Calculated properties

Ti6Hf2C3N4 (P4332, cubic); r2SCAN; unit cell volume: 668.4 Å³; number of atoms in the cell: 60; volume per atom: 11.14 Å³
tetragonal potassium azide; r2SCAN+D3(BJ); cell volume V: 254.6 Å³; number of formula units Z: 4; volume per atom: 15.91 Å³
Sn2SiSe4 (Cm, monoclinic); HSE06; unit cell volume: 441.0 Å³; number of formula units Z: 2; volume per atom: 31.50 Å³
clinopyroxene zinc metasilicate; r2SCAN; cell volume (40 atoms): 443.6 Å³